tetragonal Cu2MgSnTe4 (I-42m) by AMSET without the carriers' screening of phonons (r2SCAN's bands fitted to HSE06's, with spin-orbit coupling) → polar optical phonon (POP) fraction of intrinsic hole scattering at 600 K 88 %, ratio of the maximum p-type power factor along the best axis to the worst-axis power factor at the same carrier concentration (AMSET, 600 K) 1.0, maximum p-type power factor along the best axis at 600 K from AMSET 31.7 μW/(cm K²), AMSET electrical conductivity at 600 K for a hole concentration of 10¹⁹ cm⁻³ 114 S/cm, AMSET-calculated mobility at 600 K for a hole concentration of 10¹⁹ cm⁻³ 71 cm²/Vs